Simulation summary

a-Ge26Sb30Se44 / r2SCAN with HSE06's shift (remark: a learned potential made the glass) / n (λ = 1550 nm) 4.108